formula & symmetry & functional & result \\
\hline
TiTaB4 & No. 71 & DFT-r2SCAN & unit cell volume (12 atoms) 105.7 Å³ \\
Na2Fe2TeSe3 & C2 & DFT-r2SCAN & conventional cell volume (16 atoms) 448.0 Å³; volume per atom 28.00 Å³ \\
CeCu2Si2 & I4/mmm & HSE06+D3 & unit cell volume 158.4 Å³; number of formula units Z 2 \\
Re4Co3B4 & No. 127 & DFT-PBE & volume of the unit cell 223.5 Å³; number of formula units Z 2 \\
InGaCdO4 & No. 160 & DFT-r2SCAN & volume of the conventional unit cell (hexagonal axes, 21 atoms) 267.3 Å³ \\
PbCd4Se5 & No. 82 & DFT-PBEsol & cell volume V 602.4 Å³; number of formula units Z 2 \\
galena (PbS) & Fm-3m & PET-OMAD-S (machine-learned potential) & cell volume V 205.9 Å³; number of formula units Z 4 \\
β-PtAl & - & EAM (force field) & unit-cell volume 30.84 Å³; number of atoms in the cell 2; volume per atom 15.42 Å³ \\
MnSi2B2O8 & No. 150 & r2SCAN+U & unit cell volume 131.2 Å³; number of formula units Z 1 \\
HgPb4SSe4 & No. 87 & DFT-PBEsol & unit cell volume 537.3 Å³; number of atoms in the cell 20 \\
NaBa2Mn3O6 & No. 69 & PBE+U & unit cell volume 1468 Å³; number of atoms in the cell 96; volume per atom 15.29 Å³ \\
Cs2MgH4 & No. 139 & DFT-r2SCAN & conventional cell volume (Z = 2) 275.8 Å³ \\